[DFT-HSE06] rutile-type PdF2: largest site-resolved magnetic moment = 1.44 Bohr magnetons, saturation magnetisation μ_0M_s = 0.00 T, min(E_non-FM) − EFM = -75 meV per magnetic atom
[r2SCAN+rVV10] ZrMgO3 (P4mm, #99): electron effective mass m* = 0.45 mₑ
[DFT-HSE06] SbB2O4F (P32, #145): computed direct gap Eg^dir = 5.72 eV, computed Eg^SOC = 5.54 eV, computed smallest same-k valence-to-conduction gap with SOC = 5.62 eV
[HISS] Fe3B (Pnma), +2% biaxial strain in the (010) plane: magnetic moment = 1.96 Bohr magnetons per atom
[DFT-r2SCAN] MgCd2Zn2O5 (C222): median optical transition energy = 6.628 eV, E − E(I-4m2 ordering) = -2.712 meV/atom
[the study of adsorption in HSE06+D4 (starting from r2SCAN+rVV10's structures)] PtSbI(001) surface (Pmmn, #59), slab: large: CO adsorption energy (HSE06+D4) = -0.16 eV
[DFT-HSE06] Cu2MgAlSe4 (I-42m): largest sphere-integrated Cu moment magnitude = 0.20 Bohr magnetons
[DFT-PBEsol] ordered Hg0.25Mg0.75Se (P-43m, #215) (remark: without LO-TO splitting): top zone-centre optical mode = 293 cm-1
[HSE03] VBa2O4 (I4/mmm, #139): computed band gap Eg = 1.87 eV
[DFT-r2SCAN] In3Zn4MgBa2 (P-4m2, #115): Ba-5d N(EF) per eV per Ba atom = 0.81, Zn-3d N(EF) per eV per Zn atom = 0.009, In-5s N(EF) per eV per In atom = 0.032, In-5p N(EF) per eV per In atom = 0.63
[r2SCAN+rVV10] UNa2K2S4 (C2/m, #12): computed band gap Eg = 1.01 eV
[HSE06+D3] Mo2S3Se (Pmc21), sheet, 3 layers: energy of cleavage = 0.39 J/m^2
[r2SCAN+rVV10] Sb8Se3S9 (P-1), (011) surface, ending in 2 S over Se: γ_surf = 0.29 J/m^2
[DFT-HSE06] chalcopyrite InLiSe2 (I-42d, #122): computed band gap Eg = 2.57 eV [experiment: InLiSe2 (Pna21): band gap = 2.83 eV (298 K)]
[DFT-r2SCAN] Ti3H2(012) surface (Immm, #71): work function Φ = 4.00 eV
[DFT-HSE06] BiMg (P212121, #19): computed band gap Eg = 0.32 eV
[DFT-r2SCAN] AgMn2S4 (Fd-3m): quadrupole asymmetry parameter for sulfur = 0.00, unsigned quadrupole coupling constant (QCC) of S = 0.385 MHz, max. NQR freq. (S) = 0.193 MHz
[DFT-r2SCAN] ordered ScPd4ZnIn0.5Ga1.5 (Immm, #71): ρ_calc = 9.332 g/cm³, average nearest-neighbor distance = 2.668 Å, lattice parameter a = 6.221 Å, b = 6.404 Å, c = 12.47 Å, avg. distance from Ga to its 8 NNs = 2.692 Å
[r2SCAN+rVV10] SnIn5Sb3Te (P1, #1): magnetic moment = 0.00 Bohr magnetons per atom
[DFT-r2SCAN] Al7Ti6 (R-3m, #166): Ti-3d N(EF) per eV per Ti atom = 0.94, Al-3p N(EF) per eV per Al atom = 0.073
[DFT-HSE06] CsSrNbO4 (P21/m): computed direct gap Eg^dir = 5.69 eV, computed Eg^SOC = 5.67 eV
[r2SCAN+rVV10] Rb2CaCdBr6 (P21/c): energy separation between the two highest valence bands = 0.00 eV
[DFT-r2SCAN] In6SrBa4 (P-6m2, #187): d ln μ/d ln V of the magnetic moment μ = 0.57, bulk modulus (K) = 28.4 GPa
[DFT-r2SCAN] SnTiZr2 (P4/mmm, #123): maximum sphere-projected spin moment = 1.43 Bohr magnetons